* P63/mmc BN(0001) on P21/c HfO2(10-1): r²SCAN+rVV10 work of separation 0.503 J/m², shortest film–substrate distance 1.53 angstrom, interface dipole 0.678 eV
* P63/mmc NbSe2(0001) on P21/m V2O5(001): r²SCAN+rVV10 (remark: this method failed a lab check: work of separation) work of separation 0.264 J/m²